Calculated properties

Compound, Space group, Method, Mean Bader basin volume V_Bader of C [Å^3], Mean Bader basin volume V_Bader of H [Å^3], Mean Bader basin volume V_Bader of O [Å^3], Mean Bader basin volume V_Bader of N [Å^3], Mean Bader basin volume V_Bader of Cl [Å^3]
C₁₃H₇Cl₂N₂O₂, #2, r²SCAN+rVV10, 10.0, 6.4, 17.0, 9.3, 29.6